{"formula": "AuCu3-type ScIn3", "xc": "r2SCAN", "volume of the unit cell [Å³]": 90.84, "number of formula units Z": 1, "volume per atom [Å³]": 22.71}
{"formula": "Al2NP", "sg": "P-4m2", "xc": "LDA", "conventional cell volume [Å³]": 58.00, "number of formula units Z": 1, "volume per atom [Å³]": 14.50}
{"formula": "CsCaBN2", "sg": "I-4m2", "xc": "PBEsol", "unit-cell volume [Å³]": 240.2, "number of atoms in the cell": 10}
{"formula": "In3GaP4", "sg": "Amm2", "xc": "PBEsol", "unit cell volume [Å³]": 384.3, "number of atoms in the cell": 16, "volume per atom [Å³]": 24.02}
{"formula": "Pd2Fe3", "sg": "R-3m", "xc": "EAM (force field)", "unit cell volume (hexagonal axes) [Å³]": 195.8, "number of atoms in the cell": 15, "volume per atom [Å³]": 13.06}
{"formula": "In3PAsSb", "sg": "Cm", "xc": "r2SCAN", "conventional cell volume [Å³]": 355.0, "number of atoms in the cell": 12, "volume per atom [Å³]": 29.58}
{"formula": "rock-salt InN", "sg": "Fm-3m", "xc": "SevenNet-l3i5 (machine-learned potential)", "cell volume (Z = 4) [Å³]": 104.5}
{"formula": "Na2SnSbI", "sg": "R3m", "xc": "HSE06+D3", "unit cell volume (hexagonal axes) [Å³]": 447.3, "number of atoms in the cell": 15, "volume per atom [Å³]": 29.82}
{"formula": "Li3La3Sb4", "sg": "I-43d", "xc": "r²SCAN+rVV10", "conventional cell volume [Å³]": 1003, "number of atoms in the cell": 40, "volume per atom [Å³]": 25.08}
{"formula": "Ge2MoN4", "sg": "P2_1/m", "xc": "r2SCAN", "cell volume V [Å³]": 160.2, "number of formula units Z": 2}
{"formula": "CsRbF2", "sg": "P4/mmm", "xc": "PBEsol", "unit cell volume [Å³]": 97.74, "number of formula units Z": 1, "volume per atom [Å³]": 24.44}
{"formula": "WHf3O8", "sg": "C2/m", "xc": "r2SCAN", "unit cell volume (Z = 2) [Å³]": 292.0, "volume per atom [Å³]": 12.17}
{"formula": "ThOTe", "sg": "P4/nmm", "xc": "PBE", "volume of the unit cell [Å³]": 131.9, "number of atoms in the cell": 6}
{"formula": "Na4NiFe3O8", "sg": "C2/m", "xc": "r2SCAN", "unit cell volume (32 atoms) [Å³]": 331.5}
{"formula": "Fe4B6O13", "sg": "I-42m", "xc": "r²SCAN+U+rVV10", "unit cell volume (Z = 2) [Å³]": 425.0}
{"formula": "Cd3F2Br4", "sg": "I4/mmm", "xc": "PET-OMat-S (machine-learned potential)", "unit cell volume (18 atoms) [Å³]": 570.0}
{"formula": "KNaCu6S4", "sg": "R-3m", "xc": "r²SCAN+rVV10", "unit cell volume (hexagonal axes, 36 atoms) [Å³]": 776.9, "volume per atom [Å³]": 21.58}
{"formula": "cubic BAs", "sg": "F-43m", "xc": "PBEsol", "conventional cell volume [Å³]": 108.3, "number of formula units Z": 4}
{"formula": "Na2TlPSe4", "sg": "I-42m", "xc": "BEEF-vdW", "unit cell volume (16 atoms) [Å³]": 478.5}
{"formula": "D022 NbAl3", "xc": "SG4", "volume of the conventional unit cell [Å³]": 125.2, "number of formula units Z": 2}
{"formula": "RuWN2", "sg": "R3m", "xc": "rev-vdW-DF2", "unit cell volume (hexagonal axes, 12 atoms) [Å³]": 121.9}
{"formula": "LaYO3", "sg": "P-6m2", "xc": "LDA", "volume of the conventional unit cell [Å³]": 98.94, "number of atoms in the cell": 5}
{"formula": "Ge2Sn", "sg": "I-4m2", "xc": "LDA", "volume of the unit cell (Z = 4) [Å³]": 317.3}
{"formula": "CaIrO4", "sg": "P2_1/c", "xc": "r2SCAN", "conventional cell volume (12 atoms) [Å³]": 151.4}
{"formula": "CaMg2Sb2", "sg": "P-3m1", "xc": "MACE-MPA-0+D3(BJ) (machine-learned potential)", "cell volume V [Å³]": 137.7, "number of atoms in the cell": 5}
{"formula": "IrNiCu2", "sg": "C2/m", "xc": "HSE06", "cell volume V [Å³]": 97.13, "number of formula units Z": 2}
{"formula": "Zn3STe2", "sg": "C222", "xc": "HSE06", "cell volume V (Z = 2) [Å³]": 279.5}
{"formula": "Cu2Ir", "sg": "Cmcm", "xc": "LDA", "unit cell volume (Z = 4) [Å³]": 146.5}
{"formula": "jeppeite (K2Ti6O13)", "xc": "SCAN", "cell volume V (Z = 2) [Å³]": 529.2, "volume per atom [Å³]": 12.60}
{"formula": "antifluorite Rb2S", "sg": "Fm-3m", "xc": "PBE", "cell volume (Z = 4) [Å³]": 480.6}
{"formula": "CrP4", "sg": "C2/c", "xc": "BEEF-vdW", "conventional cell volume (20 atoms) [Å³]": 303.6, "volume per atom [Å³]": 15.18}
{"formula": "MgYPt2", "sg": "Fm-3m", "xc": "r2SCAN", "volume of the unit cell (16 atoms) [Å³]": 299.2}